DFT results

Tl3B12H12Cl (space group R-3m) | DFT (r2SCAN) | zz component of the Tl electric-field-gradient tensor in its principal axis system: -6.51 ×10²¹ V/m² | (Vxx − Vyy)/Vzz at the Tl site: 0.16 | zz component of the Cl electric-field-gradient tensor in its principal axis system: -0.59 ×10²¹ V/m² | (Vxx − Vyy)/Vzz at the Cl site: 0.00 | magnitude of e²qQ/h at the Cl site: 1.17 MHz | maximum chlorine nuclear quadrupole resonance (NQR) frequency: 0.587 MHz
BiMnSe2Cl (space group C2/m) | r2SCAN+rVV10 | average Bader charge of Bi: 1.19 e | average Bader charge of Mn: 1.27 e | average Bader charge of Se: -0.85 e | average Bader charge of Cl: -0.75 e